formula & space group & system & theory & remark & result \\
\hline
glassy SrTiO$_{3}$ & - & $\mathrm{Cu_{i}}$, mean over sites & DFT-HSE06 & this method failed its lab check; a learned potential made the glass & triple donor level (3+/2+) above E$_{v}$ 0.55 eV; triple donor level (3+/2+) below E$_{c}$ 4.25 eV; double donor level (2+/+) above E$_{v}$ 2.03 eV; double donor level (2+/+) below E$_{c}$ 2.77 eV \\
SnCo$_{3}$Ge$_{2}$ & P6/mmm, #191 & neutral $\mathrm{Co_{Sn}}$, 36-atom cell & AM05 & - & DOS near E$_{F}$ (about ±0.4 eV) 0.719 states/eV per atom; spin polarization near E$_{F}$ -8.60 %; total magnetic moment per cell 3.969 μB; maximum site-projected spin moment 2.128 μB \\
CsRbVS3 & C2/m & - & DFT-HSE06 & - & computed bandgap 2.02 eV \\
Mg2Ga2SeS4 & P-3m1 & - & Boltzmann equation in r2SCAN+rVV10 & - & off-diagonal fraction κ$_{OD}$/κ$_{L}$ at 300 K (BTE, r2SCAN) 1.77 %; κ$_{L}$,max/κ$_{L}$,min (r2SCAN+vdW, 300 K) 9.01; average frequency-normalised phonon broadening at 300 K from r2SCAN including dispersion interactions 1.5 % \\
Ge(SO3)2 & P21/c & holes & r2SCAN + spin-orbit coupling & The holes are so heavy that they may hop rather than move in bands, which the calculation assumes & absolute Seebeck coefficient S(T = 900 K) at doping level N = 1e+18 cm⁻³ 889 uV/K; absolute Seebeck coefficient S(T = 900 K) at doping level N = 1e+19 cm⁻³ 690 uV/K; absolute Seebeck coefficient S(T = 900 K) at doping level N = 1e+20 cm⁻³ 492 uV/K; absolute Seebeck coefficient S(T = 900 K) at doping level N = 1e+21 cm⁻³ 293 uV/K \\
Sr$_{3}$In & Immm, #71 & - & DFT-r2SCAN & - & volume per atom 43.6 A^3/atom \\
hexagonal Mg(10-11) on top of tetragonal Sn(100) & - & - & r2SCAN+rVV10 & - & ideal work of separation 1.39 J/m2; shortest nearest-neighbor distance across the interface 2.96 Å; work function of the film minus that of the substrate -0.233 eV \\
Cu2Al2SeS3 & C2 & - & HISS & - & lowest ω$_{opt}$(Γ) (< 0 if imaginary) 78.26 cm⁻¹ \\
glaserite-type K$_{3}$TmV$_{2}$O$_{8}$ & - & - & DFT-r2SCAN & - & ε$_{s}$ 13.7 \\
Ba(ClO$_{4}$)$_{2}$ & Fddd, #70 & p-type carriers & r2SCAN + spin-orbit coupling & The holes are so heavy that they may hop rather than move in bands, which the calculation assumes & absolute Seebeck coefficient S(T = 600 K) at doping level N = 1e+18 cm⁻³ 842 uV/K; absolute Seebeck coefficient S(T = 600 K) at doping level N = 1e+19 cm⁻³ 643 uV/K; absolute Seebeck coefficient S(T = 600 K) at doping level N = 1e+20 cm⁻³ 445 uV/K; absolute Seebeck coefficient S(T = 600 K) at doping level N = 1e+21 cm⁻³ 246 uV/K \\
Bi$_{10}$O$_{12}$(SeO$_{4}$)$_{3}$ & C2, #5 & - & DFT-r2SCAN & - & minimum Se–O interatomic distance 1.65 Å; minimum Bi–O interatomic distance 2.08 Å \\
Zr6RuPt & I4/mmm & - & DFT-r2SCAN & - & reflectance at 450 nm 53 %; reflectance at 550 nm 60 %; reflectance at 633 nm 63 %; reflectance at 650 nm 63 % \\